{"formula": "CePS", "sg": "Pnma", "xc": "HSE06", "theoretical least direct gap [eV]": 1.27}
{"formula": "Ga2MgO6V", "sg": "P1", "xc": "r²SCAN+U", "net magnetic moment [μB/atom]": 0.10}
{"formula": "MoSi", "sg": "P4/nmm", "xc": "r2SCAN", "shear modulus [GPa]": 158, "Young's modulus [GPa]": 387, "Poisson ratio": 0.22, "density [g/cm³]": 7.40, "hydrostatic bulk modulus [GPa]": 233, "universal anisotropy index": 0.48}
{"formula": "TiGa3 on top of CdS (0001)", "xc": "r2SCAN", "interface energy [J/m²]": 0.55}
{"formula": "MnO3Si clinopyroxene", "xc": "vdW-DF3-opt2", "formation energy [eV/atom]": -2.34, "expt.": "MnO3Si (rhodonite, P-1): formation enthalpy -1321.6 kJ/mol (298.15 K)"}
{"formula": "Ti6Ga2BC", "sg": "Fm-3m", "xc": "HSE06", "volume [Å³/atom]": 14.5}
{"formula": "B2CuNi5", "sg": "Immm", "xc": "r2SCAN", "interband ε2 (3 eV)": 12, "interband ε2 (5 eV)": 8.0}
{"formula": "AuPrSn", "sg": "P6_3mc", "xc": "r²SCAN + spin-orbit coupling", "remark": "The undoped crystal's own electrons and holes change the coefficient by 10 μV/K or more up to 10²⁰ per cm³ at 300 K, up to 10²⁰ at 600 K and up to 10²⁰ at 900 K, and the second set's often at heavier doping and lower temperature too. Those values, of which some even have their sign reversed, hang on the overlap, and on giving electrons and holes the same relaxation time. r2SCAN can close a real gap. In the DFT code and without spin-orbit coupling, HSE06 gives these bands no gap", "undoped Seebeck coefficient (300 K) [μV/K]": -19, "undoped Seebeck coefficient (600 K) [μV/K]": -19, "undoped Seebeck coefficient (900 K) [μV/K]": -20}